With r²SCAN with HSE06 band edges, we obtain for Li on the Sr site in Sr2GaGeN (P2_1/m, no. 11) (Wyckoff site 2e at 0.2, 0.25, 0.97, growth conditions giving the lowest defect formation energy) a formation energy in the 0 charge state with the Fermi level at the valence band maximum of 1.43 eV and a formation energy in the -1 charge state with the Fermi level at the valence band maximum of 1.43 eV.
With r²SCAN with HSE06 band edges, we obtain for Mg on the In site in LiInMo3O8 (P3m1, no. 156) (in the growth limit that most favours this defect) (remark: further charges may be stable) a formation energy in the 0 charge state with the Fermi level at the valence band maximum of 1.06 eV and a formation energy in the -1 charge state with the Fermi level at the valence band maximum of 1.78 eV.
With r²SCAN with HSE06 band edges, we obtain for a substitutional Al impurity in diamond (carbon) (in the growth limit that most favours this defect) a formation energy in the +1 charge state with the Fermi level at the valence band maximum of 7.75 eV, a formation energy in the 0 charge state with the Fermi level at the valence band maximum of 8.20 eV and a formation energy in the -1 charge state with the Fermi level at the valence band maximum of 9.44 eV.
Calculations on a Cd-site vacancy in Cd2GeSiAs4 (I-4, no. 82) (Wyckoff position 2c at (0, 0.5, 0.25), growth conditions giving the defect its lowest formation energy) with r²SCAN+rVV10 with HSE06 band edges yield a formation energy in the +2 charge state with the Fermi level at the valence band maximum of 2.37 eV, a formation energy in the 0 charge state with the Fermi level at the valence band maximum of 2.21 eV, a formation energy in the -1 charge state with the Fermi level at the valence band maximum of 2.22 eV and a formation energy in the -2 charge state with the Fermi level at the valence band maximum of 2.29 eV.
Calculations on Mn on the Zn site in K2Zn(H2P2O7)2·2H2O (P-1, no. 2) (in the growth limit that most favours this defect) with r²SCAN with HSE06 band edges yield a formation energy in the +2 charge state with the Fermi level at the valence band maximum of -4.33 eV and a formation energy in the +1 charge state with the Fermi level at the valence band maximum of -2.71 eV.
Calculations on C on the N site in CaMg3SiN4 (I4_1/a, no. 88) (16f position, fractional coordinates 0.05, 0.43, 0.7, synthesis conditions most favouring the defect) with r²SCAN with HSE06 band edges yield a formation energy in the +1 charge state with the Fermi level at the valence band maximum of 0.81 eV, a formation energy in the 0 charge state with the Fermi level at the valence band maximum of 1.76 eV and a formation energy in the -1 charge state with the Fermi level at the valence band maximum of 3.42 eV.
Calculations on a S-site vacancy in C8H7KO2S (P2_1/c, no. 14) (chemical potentials set by the host's decomposition products) with r²SCAN+rVV10 with HSE06 band edges yield a formation energy in the +2 charge state with the Fermi level at the valence band maximum of -0.08 eV, a formation energy in the +1 charge state with the Fermi level at the valence band maximum of 0.86 eV, a formation energy in the 0 charge state with the Fermi level at the valence band maximum of 2.56 eV and a formation energy in the -1 charge state with the Fermi level at the valence band maximum of 6.94 eV.
With r²SCAN with HSE06 band edges, we obtain for Pb on the Ga site in ZB gallium monoarsenide (in the growth limit that most favours this defect) a formation energy in the +1 charge state with the Fermi level at the valence band maximum of 0.29 eV, a formation energy in the 0 charge state with the Fermi level at the valence band maximum of 1.48 eV and a formation energy in the -1 charge state with the Fermi level at the valence band maximum of 2.96 eV.
With r²SCAN with HSE06 band edges, we obtain for Tm on the Al site in BeAl2SiN4 (I-42m, no. 121) (in the growth limit that most favours this defect) a formation energy in the +1 charge state with the Fermi level at the valence band maximum of 2.05 eV, a formation energy in the 0 charge state with the Fermi level at the valence band maximum of 2.88 eV and a formation energy in the -1 charge state with the Fermi level at the valence band maximum of 8.41 eV.
With r²SCAN with HSE06 band edges, we obtain for Cl on the S site in Sr3B2S6 (C2/c, no. 15) (8f position, fractional coordinates 0.22, 0.31, 0.78, synthesis conditions most favouring the defect) a formation energy in the +1 charge state with the Fermi level at the valence band maximum of -0.14 eV, a formation energy in the 0 charge state with the Fermi level at the valence band maximum of 2.06 eV and a formation energy in the -1 charge state with the Fermi level at the valence band maximum of 4.88 eV.
With r²SCAN with HSE06 band edges, we obtain for a S-on-Ga antisite defect in defect chalcopyrite zinc gallium sulfide (I-4, no. 82) (Wyckoff position 2c at (0, 0.5, 0.25), growth conditions giving the defect its lowest formation energy) (remark: further charges may be stable) a formation energy in the -3 charge state with the Fermi level at the valence band maximum of 10.31 eV.
With r²SCAN+rVV10 with HSE06 band edges, we obtain for Li on the Zn site in CdZnSe2 (Pmn2_1, no. 31) (in the growth limit that most favours this defect) a formation energy in the 0 charge state with the Fermi level at the valence band maximum of 0.88 eV and a formation energy in the -1 charge state with the Fermi level at the valence band maximum of 0.95 eV.
With r²SCAN with HSE06 band edges, we obtain for Al on Si's site in MgBeSi2P4 (I-4) (site 2d at 0 0.5 0.75, in the growth that favours it most) a formation energy in the 0 charge state with the Fermi level at the valence band maximum of 1.33 eV and a formation energy in the -1 charge state with the Fermi level at the valence band maximum of 1.54 eV.
With r²SCAN with HSE06 band edges, we obtain for N on the Se site in Cu2CdSnSe2S2 (Fmm2, no. 42) (in the growth limit that most favours this defect) a formation energy in the 0 charge state with the Fermi level at the valence band maximum of 3.35 eV and a formation energy in the -1 charge state with the Fermi level at the valence band maximum of 3.43 eV.
Calculations on an In-on-Cu antisite defect in CuAu-ordered copper indium disulfide (P-4m2, no. 115) (in the growth limit that most favours this defect) with r²SCAN with HSE06 band edges (remark: further charges may be stable) yield a formation energy in the +2 charge state with the Fermi level at the valence band maximum of -0.71 eV, a formation energy in the +1 charge state with the Fermi level at the valence band maximum of 0.37 eV and a formation energy in the 0 charge state with the Fermi level at the valence band maximum of 1.48 eV.
With r²SCAN with HSE06 band edges, we obtain for Mg on the Y site in YAl3N4 (Cm, no. 8) (in the growth limit that most favours this defect) (remark: Its formation energy is below zero at every Fermi level, so either the crystal takes up this defect in bulk, or a competing phase that would limit it isn't listed) a formation energy in the +1 charge state with the Fermi level at the valence band maximum of -1.07 eV, a formation energy in the 0 charge state with the Fermi level at the valence band maximum of -0.48 eV and a formation energy in the -1 charge state with the Fermi level at the valence band maximum of 0.72 eV.
Calculations on a Se-site vacancy in chalcopyrite copper aluminum selenide (in the growth limit that most favours this defect) with r²SCAN with HSE06 band edges yield a formation energy in the +2 charge state with the Fermi level at the valence band maximum of 1.50 eV, a formation energy in the +1 charge state with the Fermi level at the valence band maximum of 2.81 eV, a formation energy in the 0 charge state with the Fermi level at the valence band maximum of 2.43 eV, a formation energy in the -1 charge state with the Fermi level at the valence band maximum of 4.03 eV, a formation energy in the -2 charge state with the Fermi level at the valence band maximum of 6.15 eV and a formation energy in the -3 charge state with the Fermi level at the valence band maximum of 9.41 eV.
Calculations on F on the O site in Ba2GaNbO6 (Fm-3m, no. 225) (in the growth limit that most favours this defect) with r²SCAN with HSE06 band edges (remark: further charges may be stable) yield a formation energy in the +1 charge state with the Fermi level at the valence band maximum of -2.43 eV and a formation energy in the 0 charge state with the Fermi level at the valence band maximum of 1.47 eV.
Calculations on N on the O site in CaBi2HfO6 (R3, no. 146) (Wyckoff position 9b at (0.01, 0.42, 0.78), most favourable chemical potential limit for the defect) with r²SCAN with HSE06 band edges yield a formation energy in the +3 charge state with the Fermi level at the valence band maximum of 0.69 eV, a formation energy in the +2 charge state with the Fermi level at the valence band maximum of 1.42 eV, a formation energy in the 0 charge state with the Fermi level at the valence band maximum of 3.79 eV and a formation energy in the -1 charge state with the Fermi level at the valence band maximum of 4.91 eV.
With r²SCAN with HSE06 band edges, we obtain for C on the O site in kieserite (MgSO4·H2O) (8f position, fractional coordinates 0.03, 0.3, 0.1, synthesis conditions most favouring the defect) a formation energy in the +1 charge state with the Fermi level at the valence band maximum of 2.27 eV, a formation energy in the 0 charge state with the Fermi level at the valence band maximum of 5.20 eV, a formation energy in the -1 charge state with the Fermi level at the valence band maximum of 8.96 eV and a formation energy in the -2 charge state with the Fermi level at the valence band maximum of 14.41 eV.
Calculations on C on the As site in Ba2GeAs2 (P2_1/c, no. 14) (Wyckoff site 4e at 0.24, 0.6, 0.66, growth conditions giving the lowest defect formation energy) with r²SCAN+rVV10 with HSE06 band edges (remark: further charges may be stable) yield a formation energy in the -1 charge state with the Fermi level at the valence band maximum of 3.55 eV.
With r²SCAN with HSE06 band edges, we obtain for interstitial S in AuInS (P21/c) (in the growth that favours it most) (remark: further charges may be stable) a formation energy in the 0 charge state with the Fermi level at the valence band maximum of 1.72 eV, a formation energy in the -1 charge state with the Fermi level at the valence band maximum of 3.95 eV and a formation energy in the -2 charge state with the Fermi level at the valence band maximum of 5.42 eV.
Calculations on As on the Si site in cadmium silicon diphosphide (I-42d, no. 122) (in the growth limit that most favours this defect) with r²SCAN with HSE06 band edges yield a formation energy in the +1 charge state with the Fermi level at the valence band maximum of 0.10 eV, a formation energy in the 0 charge state with the Fermi level at the valence band maximum of 1.56 eV and a formation energy in the -1 charge state with the Fermi level at the valence band maximum of 3.41 eV.
With r²SCAN with HSE06 band edges, we obtain for Si on the Sb site in BaBiSbO6 (P-31c, no. 163) (chemical potentials set by the host's decomposition products) (remark: further charges may be stable) a formation energy in the 0 charge state with the Fermi level at the valence band maximum of 2.30 eV and a formation energy in the -1 charge state with the Fermi level at the valence band maximum of 4.23 eV.